Computed values

According to r2SCAN+rVV10, Ag1 Fe1 Se2 (Pna21) has a unit cell volume (Z = 4) of 378.7 Å³ and a volume per atom of 23.67 Å³.
According to LDA, YSc3In2P5N (C2/m) has a volume of the unit cell of 438.5 Å³ and a number of formula units Z of 2.
At the PBEsol level, h-LuMnO3 (P63cm) shows a unit cell volume (Z = 6) of 348.6 Å³.
At the r2SCAN level, C1 Mo1 V1 (P3m1) shows a volume of the conventional unit cell of 34.85 Å³, a number of formula units Z of 1 and a volume per atom of 11.62 Å³.